V2CN (P4/mmm) by vdW-DF-C09 => volume of the conventional unit cell 34.83 Å³, number of atoms in the cell 4
Zr$_4$Se$_3$S (C2) by GFN1-xTB (tight binding) => unit cell volume 344.1 Å³, number of formula units Z 2
CdRuPAs (R3m) by DFT (PBE) => unit cell volume (hexagonal axes, 12 atoms) 263.9 Å³
Ca$_2$Ag$_3$GaSn$_4$ (P$\bar{4}$m2) by DFT (r2SCAN) => volume of the conventional unit cell (Z = 1) 242.2 Å³
MoReN$_2$F$_4$ (Imm2) by r2SCAN+U => cell volume (16 atoms) 252.8 Å³
Sr$_4$CaCdN$_2$Bi$_2$ (P4/mmm) by DFT (LDA) => unit cell volume (Z = 1) 245.1 Å³, volume per atom 24.51 Å³
Ge5Si10C (P3m1) by GFN1-xTB (tight binding) => unit cell volume (Z = 1) 343.0 Å³
Sr$_5$Au$_4$Ge (P4/mmm) by DFT (r2SCAN) => conventional cell volume 277.6 Å³, number of atoms in the cell 10
V$_3$Zn (Pm$\bar{3}$n) by DFT (r2SCAN) => conventional cell volume 110.2 Å³, number of formula units Z 2
Fe$_2$Pd (P$\bar{3}$m1) by DFT (r2SCAN) => cell volume 79.85 Å³, number of atoms in the cell 6
Gd4BiSbS4 (P4/mmm) by DFT (r2SCAN) => unit-cell volume 281.4 Å³, number of atoms in the cell 10
Zn$_4$SiGe$_3$O$_{12}$ (R3) by DFT (r2SCAN) => cell volume (hexagonal axes, 60 atoms) 552.2 Å³, volume per atom 9.203 Å³
PdAsSe (P2$_1$3) by DFT (r2SCAN) => volume of the unit cell 231.7 Å³, number of formula units Z 4, volume per atom 19.31 Å³
V$_4$CoAg (P4/mmm) by DFT (r2SCAN) => volume of the unit cell (Z = 1) 80.03 Å³
Mn3Co2Te6 (R-3) by PET-OMat-S (machine-learned potential) => volume of the unit cell (hexagonal axes, 33 atoms) 715.3 Å³, volume per atom 21.68 Å³
Y2Ag2S2TeSe (P1) by DFT (PBEsol) => unit cell volume (8 atoms) 186.6 Å³